Computed values

Compound; Space group; Method; Remark; Result
CdI2-type VCl2; -; r²SCAN+D4; in its own antiferromagnetic order; magnetic moment 0.00 μB/formula unit
triclinic Ba1 Ga2 S6 Si1; No. 1; HSE06+D3; -; net magnetic moment 0.00 μB/formula unit
tetragonal F5 Li4 Rb1; No. 141; r²SCAN0; -; total magnetic moment per formula unit 0.00 μB
orthorhombic Ge1 N3 P1 Sr1; No. 33; r²SCAN; -; magnetic moment 0.00 μB per formula unit
cubic Fe2 In1 Mn1; No. 225; LAK; not the ground state; total magnetic moment 9.32 μB per formula unit
cubic O4 Rh3; No. 227; GGA-PBEsol; -; total magnetic moment per formula unit 0.00 μB
beta-TiCu4; -; r²SCAN; -; total magnetic moment 0.00 μB per formula unit
monoclinic Al16 Be1 Ni7 O32; No. 8; r²SCAN+U; -; magnetic moment 2.00 μB/formula unit